Within r2SCAN with spin–orbit coupling, valence-band holes in Li3Sc(BO3)2 (space group P21/c) is found to have a (S²σ/τ)_max at T = 300 K of 13 ×10¹⁰ W/(m K² s), a (S²σ/τ)_max at T = 600 K of 21 ×10¹⁰ W/(m K² s) and a (S²σ/τ)_max at T = 900 K of 21 ×10¹⁰ W/(m K² s).

Within HSE06 with spin–orbit coupling, valence-band holes in Ca2GaGeP (space group P21/m) is found to have a (S²σ/τ)_max at T = 300 K of 4.1 ×10¹⁰ W/(m K² s), a (S²σ/τ)_max at T = 600 K of 11 ×10¹⁰ W/(m K² s) and a (S²σ/τ)_max at T = 900 K of 18 ×10¹⁰ W/(m K² s).